According to r2SCAN meta-GGA, orthorhombic Ru2VNb3 in Cmmm has an interband ε2 (3 eV) of 24 and an interband ε2 (5 eV) of 17.
At the r2SCAN+rVV10 level, C8H10N2O2 in P21 shows a distance to the next valence band of 0.01 eV.
According to HSE06 hybrid DFT, Mg on Al's site in InAlSb2 in R3m has a transition level above valence band (0/-1) of 0.03 eV and a transition level below conduction band (0/-1) of 1.13 eV.
According to r2SCAN meta-GGA, monoclinic CuNb2Si2 in C2/m has an elastic constant (C44) of 121 GPa, an elastic constant (C55) of 95.7 GPa, an elastic constant (C66) of 122 GPa, an elastic constant (C15) of 6.5 GPa, an elastic constant (C25) of 2.0 GPa and an elastic constant (C35) of -9.8 GPa.
At the r2SCAN meta-GGA level, ThNbN3 in Cmcm shows a shear modulus of 69.1 GPa, a Young's modulus of 183 GPa, a Poisson ratio of 0.33, a density of 8.13 g/cm³, a hydrostatic bulk modulus of 171 GPa and a universal anisotropy index of 0.94.
According to r2SCAN+rVV10, amorphous Ag15Se85 (remark: a learned potential made the glass) has a density of 5.152 g/cm³, a Young's modulus of 20.869 GPa, a mean coordination of 2.850, a mean bond length of 2.538 Å and a formation energy of 0.081 eV/atom.
At the DFT (PBEsol) level, rhombohedral HgPb4Se3Te2 in R3m shows a formation energy of -0.36 eV per atom.
According to HISS, cubic AgPt4Eu in F-43m (remark: not the ground state) has a net magnetic moment of 1.18 μB per atom.
At the r2SCAN+rVV10 level, triclinic Cd(CH4N2S)2(SCN)2 in P-1 shows an electrons per atom (filled shells, H 1s) of 0.5, a band centre from the valence band top (filled shells, H 1s) of -8.11 eV, an electrons per atom (filled shells, S 3p) of 4.4 and a band centre from the valence band top (filled shells, S 3p) of -1.77 eV.
According to SevenNet-l3i5 (machine-learned potential), tetragonal ZnAu2Ti in P4/mmm (keeping the TiAu2Al lattice) (remark: doubtful: it relaxed to a cell whose proportions differ from the given one's by over 8%; without LO-TO splitting) has a highest zone-center phonon frequency of 235 cm⁻¹.
At the r2SCAN meta-GGA level, monoclinic Cu2Pd2Ni in C2/m shows a magnetisation of 0.19 T and a spin polarisation at Fermi level of -48 %.
At the r2SCAN meta-GGA level, YMnAl3 in Pnma shows a shear modulus of 54.2 GPa, a Young's modulus of 132 GPa, a Poisson ratio of 0.22, a density of 3.99 g/cm³, a hydrostatic bulk modulus of 77.5 GPa and a universal anisotropy index of 0.22.
As measured, AlP (F-43m) has a refractive index of 3.027 (at 506 nm, at the band gap energy). As measured, AlP (zincblende, F-43m) has a refractive index of 3 (300 K). According to r2SCAN shifted to the HSE06 gap, 2H-AlP has a refractive index at 589 nm (across c) of 2.87 and a refractive index at 589 nm (along c) of 2.94.
According to r2SCAN+rVV10, TiSi2 (111) [Fddd] on top of tetragonal BaTe2 (100) has a shortest distance across of 2.58 Å and an interface dipole of 0.288 eV.
According to r2SCAN meta-GGA, monoclinic GaRhLa4 in C2/c has a states at the Fermi level per eV per atom of its element (La 5d) of 0.78, a states at the Fermi level per eV per atom of its element (La 4f) of 0.083, a states at the Fermi level per eV per atom of its element (Rh 4d) of 0.22, a states at the Fermi level per eV per atom of its element (Ga 4s) of 0.036 and a states at the Fermi level per eV per atom of its element (Ga 4p) of 0.41.
According to r2SCAN meta-GGA, monoclinic ZnHf2Ge2 in C2/m has an electrons per atom (filled shells, Ge 4p) of 3.2 and a band centre from the Fermi level (filled shells, Ge 4p) of -4.15 eV.